formula  space group  method  remark  result
Pb<sub>2</sub>CaI<sub>6</sub>  C2/m  MS0  -  m<sub>e</sub>* 0.46 mₑ
AgO<sub>2</sub>F  C222<sub>1</sub>  HSE06  -  calculated bandgap 2.32 eV
Rh<sub>2</sub>MnSO<sub>8</sub>  P2/m  HSE06  -  largest local spin magnetic moment μ<sub>spin</sub> 3.022 μB
TiFe<sub>3</sub>O<sub>6</sub>  P1  r²SCAN+U  -  B/G ratio 2.58; longitudinal acoustic velocity 7.81 km s⁻¹; shear wave velocity 3.95 km s⁻¹; average speed of sound 4.43 km s⁻¹; Debye temperature θ<sub>D</sub> 605 K; κ<sub>ph</sub>,min 1.8 W/(m·K)
hexagonal NdPO<sub>4</sub>  -  r²SCAN  4f levels left out  calculated smallest valence-to-conduction band separation at the same k-point 5.97 eV
BiSbS  P3m1  r²SCAN+rVV10  -  ρ<sub>calc</sub> 6.93 g/cc; energy relative to competing phases 43 meV atom⁻¹; atomization energy per atom 3.02 eV per atom; DOS at the Fermi level 0.03 per eV per atom
AlRh  P4/mmm  HSE03  -  calculated bandgap 0.00 eV
Ga<sub>3</sub>Rh<sub>4</sub>Sc<sub>2</sub>  C2/m  r²SCAN  -  volume 15.1 Å^3/atom